Within HSE06, Ac2HgF8 in C2/m is found to have a computed E_g (direct) of 5.76 eV, a computed E_g (with SOC) of 5.31 eV and a computed min. direct gap (incl. SOC) of 5.57 eV.
Within r2SCAN+U, BaSr2Mn2Si4O14 in No. 5 (absolute temperature 600 K) is found to have a frequency at 50% cumulative lattice thermal conductivity of 58 cm⁻¹ and a frequency at 90% cumulative lattice thermal conductivity of 282 cm⁻¹.
Within r2SCAN, HfZrIr in No. 62 is found to have an unscreened free-electron (Drude) plasma energy of 3.12 eV, a minimum unscreened ħω_p over polarizations of 2.82 eV, an energy of the lowest plasmon mode of 15.32 eV, a solar absorptance at zero transmittance of 49 %, a daylight transmission at 10 nm thickness of 25 % and a hyperbolic spectral bandwidth Δ(ħω) of 0.00 eV.
Fe2NiRh9 in P4/mmm was studied in r2SCAN, where its largest sphere-integrated spin magnetisation equals 3.36 μB.
AgAuCd2 in Fm-3m was studied in r2SCAN, where its Ag 4d PDOS at E_F (states/eV/Ag atom) equals 0.025, its Au 5d PDOS at E_F (states/eV/Au atom) equals 0.046 and its Cd 4d PDOS at E_F (states/eV/Cd atom) equals 0.005.
CaAg2Al in No. 166 was studied in r2SCAN, where its average partial charge on calcium by Bader partitioning equals 1.42 e, its average partial charge on silver by Bader partitioning equals -1.14 e and its average partial charge on aluminum by Bader partitioning equals 0.86 e.
Y3InAl in No. 63 was studied in r2SCAN, where its Y 4d PDOS at E_F (states/eV/Y atom) equals 0.73, its In 5s PDOS at E_F (states/eV/In atom) equals 0.033, its In 5p PDOS at E_F (states/eV/In atom) equals 0.19 and its Al 3p PDOS at E_F (states/eV/Al atom) equals 0.22.
The inner-shell 3d5/2 electrons of Mo atoms in beta′-MoO3 was studied in HSE06, where its electron binding energy with the valence band edge E_v taken as zero equals 228.85 eV.
Within r2SCAN, an oxygen–titanium divacancy (V_{O}–V_{Ti}) in rutile (TiO2) (remark: sensitive to the host's soft mode; the host may rearrange around v_O–v_Ti(+1)) is found to have a (-2/+1) charge transition level above the VBM of 0.32 eV.
Within rSCAN, MoAuAl in No. 107 (cell parameters taken from NbAuAl) is found to have a density of states within about 0.2 eV of the Fermi energy of 0.869 states/eV per atom and a mean magnitude of the group velocity on the Fermi surface of 3.032 10⁵ m/s.
R-3 CaPtF6(01-12) on Fm-3m Mg2Ge(110) was studied in r2SCAN+rVV10 with HSE06 band edges, where its barrier height for holes going from CaPtF6 to Mg2Ge equals -3.54 eV and its barrier height for electrons going from Mg2Ge to CaPtF6 equals 0.68 eV.
Ge/Al0.5Ga0.5As on Ge(110) was studied in HSE06 + SOC (remark: this method failed a lab check: barrier for electrons), where its barrier height for electrons going from Ge to Al0.5Ga0.5As equals 0.311 eV.
PdAu4Sn in C2/m was studied in r2SCAN, where its real part of the relative permittivity at 633 nm equals -9.3 and its imaginary dielectric function ε_2(633 nm) equals 15.
Within r2SCAN+rVV10, C14H12N2O in No. 2 is found to have an effective mass of electrons at an angle of 6° to the crystallographic a axis of 3.2 m₀, an effective mass m_n* for electrons 11° away from the c axis of 7.3 m₀ and an electron effective mass m* along a direction tilted 12° from the reciprocal axis b* of 24 m₀.
Within DD-RSH-CAM, a silicon atom occupying a gallium lattice site (Si_{Ga}) in CuGa2AsS2 in No. 119 is found to have a (0/+1) charge transition level above the VBM of 1.44 eV and a (0/+1) charge transition level below the CBM of 0.05 eV.
tetragonal FePt(001) deposited on cubic TiPtGe(100) was studied in r2SCAN+rVV10, where its shortest film–substrate distance equals 2.46 Å and its potential step due to the interface dipole equals 0.778 eV.
a (10-1)-oriented TiTa5C6 surface in No. 12 was studied in the study of adsorption in HSE06 (starting from r2SCAN's structures), where its energy of oxygen adsorption with the Heyd–Scuseria–Ernzerhof (HSE06) functional equals 0.039 eV.
Within r2SCAN, Tl2SrCr2O8 in No. 166 is found to have a bulk modulus B_0 of 40 GPa.
In6N5As in No. 157 (uniaxially strained by -1.6% along [11-20]) was studied in BEEF-vdW, where its average volume per atom equals 18.0 A^3/atom.
Within SOGGA, AuSbAs in No. 198 is found to have a density of states within about 0.4 eV of the Fermi energy of 0.386 states/eV per atom.
Within r2SCAN+rVV10, Cu4HfTe4 in No. 160 is found to have a calculated density of 7.36 g/cm3, an energy above the lowest-energy combination of other phases of 51 meV atom⁻¹ and a cohesive energy (E_coh) of 4.03 eV per atom.
Sc on Hf's site in HfS2 in P63/mmc was studied in HSE06 (remark: further charges may be stable), where its (-1/0) charge transition level above the VBM equals 0.06 eV and its (-1/0) charge transition level below the CBM equals 1.82 eV.
InGaP2S8 in No. 16 was studied in r2SCAN+rVV10, where its computed energy gap equals 2.84 eV.
Ru3AuAl4 in No. 47 was studied in r2SCAN, where its average partial charge on ruthenium by Bader partitioning equals -2.16 e, its average partial charge on gold by Bader partitioning equals -1.73 e and its average partial charge on aluminum by Bader partitioning equals 2.05 e.